1. TaV$_2$Te$_6$ in C2/m: r²SCAN+rVV10 net magnetization 0.40 μ_B/atom
2. CrPdAs in Pnma: r²SCAN net magnetization 1.05 μ_B/atom
3. SrCuHgF$_6$ in C2: r²SCAN net magnetization 0.11 μ_B/atom
4. Cs$_2$SnTe$_4$ in Pnma: r²SCAN+rVV10 net magnetization 0.00 μ_B/atom
5. Pt$_3$Ni$_4$Cu in I4/mmm: r²SCAN net magnetization 0.52 μ_B/atom
6. CuNi$_3$Se$_8$ in C2/m: r²SCAN net magnetization 0.00 μ_B/atom
7. potassium hexafluorouranate(IV) in P$\bar{6}$2m: r²SCAN+U net magnetization 0.00 μ_B/atom
8. orthorhombic SnCu5Ce in Pnma: r²SCAN net magnetization 0.00 μ_B/atom
9. LuFe$_4$Ge$_2$ in Pnnm: r²SCAN net magnetization 1.37 μ_B/atom
10. Y$_3$MgRu in Fmmm: r²SCAN net magnetization 0.04 μ_B/atom
11. Au$_2$Cd$_3$ in R$\bar{3}$m: r²SCAN net magnetization 0.00 μ_B/atom
12. magnesium fluorozirconate in P312: r²SCAN net magnetization 0.00 μ_B/atom
13. Co$_3$Al$_2$Si$_3$O$_{12}$ garnet: vdW-DF2 (remark: in its own antiferromagnetic order) net magnetization 0.00 μ_B/atom
14. Nb4V12SiB9 in P4/mcc: r²SCAN net magnetization 0.00 μ_B/atom
15. GeTaO$_4$ in P2$_1$2$_1$2$_1$: r²SCAN net magnetization 0.00 μ_B/atom
16. Ba2TaVO6 in I4/mmm: r²SCAN+U net magnetization 0.00 μ_B/atom